CsTaI6 (001) [C2/c, no. 15]
functional: r2SCAN+rVV10
γ_surf: 0.20 J/m²

Li12Pt9Al26Si (0001) [P-3m1, no. 164]
functional: r2SCAN+rVV10
γ_surf: 1.14 J/m²

Ca2Pd2Ga (100) [C2/c, no. 15], 9.5-Å-thick slab
functional: HSE06
remark: doubtful: it includes the strain energy of another functional's geometry
γ_surf: 0.89 J/m²

Zr2N2O (110) [C2/m, no. 12], 11.7-Å-thick slab
functional: HSE06
γ_surf: 1.98 J/m²

GaAl2Sb3 [Cc], (010) surface, 19.5 Å film
functional: PET-OMat-S (machine-learned potential)
γ_surf: 0.49 J/m²

CsSbClF3 (100) [I-42m, no. 121], 2 F termination above Sb2Cl, a half layer of F, a half layer of F and Cs4Cl2
functional: r2SCAN
γ_surf: 0.23 J/m²

Eu5Pb3 (110) [I4/mcm, no. 140], a half layer of Eu2Pb2 termination above 2 Eu
functional: r2SCAN
γ_surf: 0.79 J/m²

BaAg2HfSe4 (100) [I222, no. 23], 10.0-Å-thick slab
functional: r2SCAN
γ_surf: 0.38 J/m²